DFT results

At the DFT-PBEsol level, Co2TlTe2 (space group I4/mmm) shows a unit-cell volume of 217.1 Å³, a number of atoms in the cell of 10 and a volume per atom of 21.71 Å³.
According to PET-OMat-S (machine-learned potential), CrYB4 (space group Cmmm) has a unit-cell volume (24 atoms) of 233.8 Å³.
At the SCAN level, TcMnPbBaO6 (space group F-43m) shows a unit-cell volume of 484.8 Å³ and a number of atoms in the cell of 40.
According to PET-OMat-S (machine-learned potential), Al2Cu (space group P-3m1) has a unit-cell volume (Z = 1) of 43.96 Å³.
According to CHGNet 0.3.0 (machine-learned potential), SnTi2MnO6 (space group R3) has a unit-cell volume (hexagonal axes) of 356.0 Å³, a number of atoms in the cell of 30 and a volume per atom of 11.87 Å³.
According to r²SCAN+rVV10, Hf2Ba5Rb2O8 (space group I4mm) has a unit-cell volume of 859.2 Å³, a number of atoms in the cell of 34 and a volume per atom of 25.27 Å³.
According to rev-vdW-DF2, ZnCu4Sc (space group F-43m) has a unit-cell volume of 329.6 Å³ and a number of formula units Z of 4.
According to PET-OMAD-S (machine-learned potential), Cd3S2Te (space group P63mc) has a unit-cell volume of 332.1 Å³ and a number of formula units Z of 2.
According to r²SCAN+D3(BJ), TiNbSn2S8 (space group P2/m) has a unit-cell volume (Z = 1) of 258.6 Å³.
At the PET-OMat-S (machine-learned potential) level, rock-salt ScAs shows a unit-cell volume (Z = 4) of 165.6 Å³ and a volume per atom of 20.70 Å³.
According to DFT-r2SCAN, TiVMn4Al2 (space group P4/mmm) has a unit-cell volume of 111.8 Å³ and a number of formula units Z of 1.
According to MACE-MPA-0 (machine-learned potential), FeLiF6 (space group P312) has a unit-cell volume (Z = 1) of 100.4 Å³.
At the PBE+U level, MnSbPO5 (space group C2/m) shows a unit-cell volume (32 atoms) of 404.2 Å³ and a volume per atom of 12.63 Å³.
At the DFT-r2SCAN level, elpasolite FeKCs2F6 shows a unit-cell volume of 738.4 Å³ and a number of formula units Z of 4.
According to DFT-r2SCAN, cubic Laves phase Al2Ca has a unit-cell volume (Z = 8) of 508.6 Å³.
According to DFT-PBEsol, Li2BaSrBi2 (space group P-3m1) has a unit-cell volume of 181.2 Å³ and a number of atoms in the cell of 6.